Calculated properties

formula & space group & method & remark & result \\
\hline
W3Pt & Pm-3n & PET-OMat-S (machine-learned potential) & - & volume of the unit cell (8 atoms) 128.2 Å³ \\
PuIF & P4/nmm & r2SCAN+rVV10 & - & volume of the unit cell 143.5 Å³; number of formula units Z 2 \\
ordered Mg₀.₂Hg₀.₄Zn₀.₄Te & C222₁, orthorhombic & PET-OMat-S (machine-learned potential) & - & volume of the unit cell (40 atoms) 1335 Å³ \\
Ba₃Sr₂Ca & Pm, monoclinic & DFT (PBEsol) & - & volume of the unit cell 317.1 Å³; number of formula units Z 1 \\
ZnHfO3 & R-3 & LDA+U & - & volume of the unit cell (hexagonal axes, 30 atoms) 317.8 Å³ \\
PtC₂O₂I₂ & Cmce, orthorhombic & r2SCAN+D4 & - & volume of the unit cell (Z = 4) 779.0 Å³; volume per atom 27.82 Å³ \\
Pb5Se3Te2 & C2/m & DFT (PBEsol) & - & volume of the unit cell 606.5 Å³; number of formula units Z 2 \\
TaCl₅ & C2/m, monoclinic & revPBE & it relaxed far from the starting structure & volume of the unit cell 3710 Å³; number of formula units Z 12 \\
PdNiSn4 & P4/mmm & MACE-MPA-0 (machine-learned potential) & - & volume of the unit cell 134.8 Å³; number of formula units Z 1 \\
ScInO₃ & R3̄, rhombohedral & DFT (PBEsol) & - & volume of the unit cell (hexagonal axes, 30 atoms) 363.7 Å³ \\
CaSc3Se4 & P4/mmm & r2SCAN meta-GGA & - & volume of the unit cell 173.1 Å³; number of formula units Z 1 \\
Pd₂SnBi & Pmmn, orthorhombic & r2SCAN+rVV10 & - & volume of the unit cell (8 atoms) 168.2 Å³; volume per atom 21.02 Å³ \\
CuCdGeO₄ & Pnma, orthorhombic & HSE06 hybrid DFT & - & volume of the unit cell (Z = 4) 361.2 Å³ \\
Sr₄O₃ & P6₃/mmc, hexagonal & r2SCAN meta-GGA & - & volume of the unit cell (Z = 2) 297.2 Å³ \\
Al₇P₂As₄Sb & R3m, rhombohedral & r2SCAN meta-GGA & - & volume of the unit cell (hexagonal axes, 42 atoms) 968.2 Å³ \\
AlB2-type CrB₂ & P6/mmm, hexagonal & optB88-vdW & - & volume of the unit cell 23.19 Å³; number of formula units Z 1 \\
rock salt ScN & - & r2SCAN meta-GGA & - & volume of the unit cell 91.01 Å³; number of atoms in the cell 8 \\
OsCl₂F₆ & R3̄, rhombohedral & rev-vdW-DF2 & - & volume of the unit cell (hexagonal axes) 469.1 Å³; number of formula units Z 3 \\
BiI3 & Imm2 & r2SCAN+rVV10 & - & volume of the unit cell 344.0 Å³; number of atoms in the cell 8 \\
Ra₄AcIr₃O₁₂ & C2/m, monoclinic & r2SCAN meta-GGA & - & volume of the unit cell (Z = 2) 649.2 Å³ \\
α′-Ag₃In & Pm3̄m, cubic & DFT (PBE) & - & volume of the unit cell (4 atoms) 75.81 Å³ \\
Th₂Ir & P6/mmm, hexagonal & r2SCAN+rVV10 & - & volume of the unit cell 177.8 Å³; number of formula units Z 2; volume per atom 29.64 Å³ \\
WHf₂SnS₈ & C2/m, monoclinic & DFT (PBE) & - & volume of the unit cell 558.6 Å³; number of atoms in the cell 24 \\
ordered In₀.₆Ga₀.₄P₀.₈Sb₀.₂ & R3m, rhombohedral & DFT-LDA & - & volume of the unit cell (hexagonal axes, 30 atoms) 738.5 Å³ \\